Within DFT-r2SCAN, β-Hf is found to have a 450 nm reflectance of 30 %, a 550 nm reflectance of 34 %, a 633 nm reflectance of 54 % and a 650 nm reflectance of 58 %. C8H10N2O2 [P21, #4] was studied in r²SCAN+rVV10 shifted to the HSE06 gap, where its index of refraction along b at a wavelength of 589 nm equals 1.62, its 589 nm index of refraction with vibration direction approximately normal to (100) equals 1.79 and its n (λ = 589 nm, E at 7° to c) equals 1.86. Within DFT-r2SCAN, the AuIn2Pt (10-11) surface [P-3m1, #164] (outermost layer In, subsurface Au) is found to have a work function Φ of 4.01 eV. Al5CaIr [P4/mmm, #123] was studied in DFT-r2SCAN, where its volume per atom equals 18.2 Å3/atom. GaGeSe3 [P-31m, #162] was studied in r²SCAN+rVV10, where its root mean square atomic displacement (Ga, ∥ c, 298 K) equals 0.165 Å, its r.m.s. amplitude of thermal vibration of Ga transverse to the c-axis at T = 298 K equals 0.107 Å, its root mean square atomic displacement (Ge, ∥ c, 298 K) equals 0.137 Å, its r.m.s. amplitude of thermal vibration of Ge transverse to the c-axis at T = 298 K equals 0.089 Å, its root mean square atomic displacement (Se, ∥ c, 298 K) equals 0.138 Å and its r.m.s. amplitude of thermal vibration of Se transverse to the c-axis at T = 298 K equals 0.098 Å. Sb4Sc8Te3 [C2/m, #12] was studied in DFT-r2SCAN, where its volume per atom equals 26.4 Å3/atom. Within DFT-r2SCAN, Co2Ge2Y [I4/mmm, #139] (no spin) is found to have a B_0 of 140 GPa. Within r²SCAN+U shifted to the HSE06 gap, BaMnO6SrW [F-43m, #216] is found to have an absorption threshold for vertical transitions at α = 10 μm⁻¹ of 4.65 eV, a linear absorption coefficient (direct transitions, 589 nm) of 0.00 per μm and an ideal solar cell efficiency η (thickness L = 0.5 μm, direct absorption) of 2.5 %. Within rVV10, HfSe2Te2Ti [P3m1, #156] is found to have a softest optical mode frequency at q = 0 (negative if unstable) of 22.85 1/cm. Suzuki-type Cl8MnNa6 was studied in r²SCAN+U, where its K/G equals 1.61, its longitudinal sound velocity equals 4.37 km/s, its S-wave velocity V_S equals 2.54 km/s, its mean sound velocity v_m equals 2.82 km/s, its Debye temp. equals 295 K and its glass limit of κ_lat equals 0.65 W/m·K. AuBa2Sb [Fm-3m, #225] was studied in r²SCAN+rVV10 and r²SCAN, where its electron polaron coupling constant α equals 0.399, its electron polaron binding energy E_p equals 6.0 meV, its electron polaron effective mass equals 0.20 m₀ and its average LO phonon energy equals 15 meV. BaCaMgZn [F-43m, #216] was studied in DFT-r2SCAN, where its interband imaginary permittivity ε″ at 3 eV equals 6.3 and its interband imaginary permittivity ε″ at 5 eV equals 2.6.